Simulation summary

- Ag₆TaVS₈ [P4̄m2]: r2SCAN and r2SCAN+rVV10 (remark: signs depend on the cell's orientation) EO coefficient r13 -0.25 pm/V, EO coefficient r51 -0.21 pm/V
- In₅.₂₅Ga₁.₇₅Te₁₀ [R32], chemically disordered alloy: r2SCAN+rVV10 mean nearest-neighbour In–In distance 2.76 Å, mean nearest-neighbour In–Ga distance 2.65 Å, mean nearest-neighbour In–Te distance 2.82 Å, mean nearest-neighbour Ga–Te distance 2.65 Å
- InAlSe₂ [I4/mcm], T = 300 K: r2SCAN+rVV10 wavenumber below which modes carry 50% of the heat in a polycrystal with 100 nm grains 79 cm-1, wavenumber below which modes carry 90% of the heat in a polycrystal with 100 nm grains 171 cm-1
- ZnAl₂GeO₆ [P3̄m1]: r2SCAN+D3(BJ) mean atomic volume 10 Å³/atom
- triclinic CaGe₂O₅, Li(Ca): r2SCAN with HSE06 band edges (remark: further charges may be stable) (0/-) charge transition level above the VBM 1.41 eV, (0/-) charge transition level below the CBM 3.21 eV
- LiCu(SO₄)(OH) [P2₁/m]: r2SCAN+U EFG tensor eigenvalue V_zz for Li -0.133 ×10²¹ V/m², η of the EFG at Li 0.80, magnitude of C_Q(Li) 0.128 MHz, highest ν_NQR(Li) 0.071 MHz, EFG tensor eigenvalue V_zz for Cu -16.5 ×10²¹ V/m², η of the EFG at Cu 0.47
- cuprous phosphate [I4̄2m], hole carriers: HSE06 with spin–orbit coupling thermoelectric power (TEP) at 300 K with doping of 1e+18 per cubic centimetre 714 μV K⁻¹, thermoelectric power (TEP) at 300 K with doping of 1e+19 per cubic centimetre 516 μV K⁻¹, thermoelectric power (TEP) at 300 K with doping of 1e+20 per cubic centimetre 321 μV K⁻¹, thermoelectric power (TEP) at 300 K with doping of 1e+21 per cubic centimetre 148 μV K⁻¹
- NaTl-type LiZn [Fd3̄m], spin-orbit: if heavy: r2SCAN with the coupling to phonons linear specific heat coefficient γ_el (r2SCAN, incl. any SOC correction) 1.99 mJ/(mol K²)
- R-3c Ni3C(01-12) on Pm-3n V3Sb(110): r2SCAN+rVV10 work of separation (WoS) 5.50 J/m², shortest interatomic distance across the interface 2.14 Å, junction contact potential 0.789 eV
- Pt4CuGa [C2/m], (100) surface, 5.5 Å film: DFT (PBEsol) E_vac − E_F 5.7 eV
- P-4m2 HgCdTe2(112) [zincblende (110)] on P63/mmc BaAgSb(10-12): r2SCAN+rVV10 work of separation (WoS) 0.86 J/m², shortest interatomic distance across the interface 2.63 Å, dipole-induced potential shift at the interface 1.09 eV
- La₂W₂O₉ [P1̄], Zr(La), crystallographic site 2i, (x, y, z) = (0.34, 0.85, 0.74): r2SCAN with HSE06 band edges (remark: further charges may be stable) (+/0) charge transition level above the VBM 3.60 eV, (+/0) charge transition level below the CBM 0.89 eV
- RbCu₂HfCl₈ [P1̄]: r2SCAN+U+rVV10 magnitude of C_Q(Cu) 35.5 MHz, highest ν_NQR(Cu) 18.3 MHz, EFG tensor eigenvalue V_zz for Hf -18.4 ×10²¹ V/m², η of the EFG at Hf 0.23, magnitude of C_Q(Hf) 1498 MHz, highest ν_NQR(Hf) 319 MHz
- Tl₂HgGe₂Cl₆ [P1̄]: r2SCAN+rVV10 EFG tensor eigenvalue V_zz for Tl -7.30 ×10²¹ V/m², η of the EFG at Tl 0.85, EFG tensor eigenvalue V_zz for Ge -8.78 ×10²¹ V/m², η of the EFG at Ge 0.20, magnitude of C_Q(Ge) 41.6 MHz, highest ν_NQR(Ge) 6.92 MHz
- CaAu₂Sb [Fm3̄m]: r2SCAN meta-GGA mean atoms-in-molecules (AIM) charge on Ca 1.42 e, mean atoms-in-molecules (AIM) charge on Au -0.77 e, mean atoms-in-molecules (AIM) charge on Sb 0.12 e
- Ba₃AgSbO₆ [R3̄c]: r2SCAN meta-GGA EFG tensor eigenvalue V_zz for Sb 0.78 ×10²¹ V/m², η of the EFG at Sb 0.00, magnitude of C_Q(Sb) 10.2 MHz, highest ν_NQR(Sb) 3.07 MHz, EFG tensor eigenvalue V_zz for O 6.79 ×10²¹ V/m², η of the EFG at O 0.42
- CePt₃ [Pm3̄m]: r2SCAN meta-GGA calculated energy gap 0.0 eV
- Pt₃Si [I4/mcm]: r2SCAN meta-GGA ρλ along the worst axis 43.8 ×10⁻¹⁶ Ω m²
- LiFePb₂O₆ [R3], Pb(Fe)×, 40-atom supercell, elemental reference states: HSE06 hybrid DFT (remark: doubtful: it includes the strain energy of another functional's geometry) E_form 2.1 eV
- Li2AcUF8 [I-4]: r2SCAN+U n(Ac 6d) per atom summed over filled states 0.8, centroid of the occupied Ac 6d PDOS (E_VBM = 0) -7.42 eV, n(Ac 5f) per atom summed over filled states 0.4, centroid of the occupied Ac 5f PDOS (E_VBM = 0) -6.86 eV, n(U 6d) per atom summed over filled states 0.9, centroid of the occupied U 6d PDOS (E_VBM = 0) -7.45 eV
- CeZnSi [P6̄m2]: r2SCAN meta-GGA magnetic moment per atom 0.0 μB per atom
- LaCu₂Ga₂ [P4/nmm]: r2SCAN meta-GGA EFG tensor eigenvalue V_zz for La 5.62 ×10²¹ V/m², η of the EFG at La 0.00, magnitude of C_Q(La) 28.0 MHz, highest ν_NQR(La) 6.00 MHz
- (1 0 0) AuAl surface [Pnma], film thickness 12.4 Å: r2SCAN+SOC E_vac − E_F 4.4 eV
- NaLiIn₂Cl₄ [P1]: r2SCAN with spin–orbit coupling magnitude of the valence-band spin splitting 0.00 meV, spin splitting Δ_CB 2 meV, coefficient α of the linear-in-k spin splitting in the conduction band 0.08 eV Å